AgPdSn2 (P4/mmm); DFT (LDA) (remark: doubtful: it relaxed to a cell whose proportions differ from the given one's by over 8%); cell volume V: 77.42 Å³; number of atoms in the cell: 4
Ba6SbO4(AsO4)3 (R3m); DFT-r2SCAN; volume of the unit cell (hexagonal axes): 1267 Å³; number of formula units Z: 3
BaO (P63/m); r2SCAN+rVV10; volume of the conventional unit cell (12 atoms): 378.2 Å³
indium(II) telluride (R-3m); DFT (LDA); volume of the unit cell (hexagonal axes): 410.8 Å³; number of formula units Z: 6